Calculated properties

* monoclinic CdHgZn2Se4 (Pm): Stillinger-Weber (force field) unit cell volume 201.4 Å³, number of formula units Z 1
* rock salt KF: DFT (LDA) cell volume (Z = 4) 135.8 Å³
* NbRuIrCo (Pmmm): DFT (r2SCAN) unit cell volume 55.01 Å³, number of atoms in the cell 4
* SrRhGa2 (R-3m): DFT (r2SCAN) cell volume (hexagonal axes, Z = 3) 263.4 Å³
* monoclinic Co2IrNiSi4 (Pm): DFT (PBE) conventional cell volume 101.0 Å³, number of atoms in the cell 8
* tetragonal NaZnAs (P4/nmm): rSCAN volume of the unit cell (Z = 2) 120.6 Å³
* rhombohedral Co7SnO12 (R-3): PBE+U unit-cell volume (hexagonal axes, 60 atoms) 550.2 Å³, volume per atom 9.170 Å³
* Al4AsBi3 (Pmm2): DFT (r2SCAN) cell volume 236.9 Å³, number of formula units Z 1, volume per atom 29.61 Å³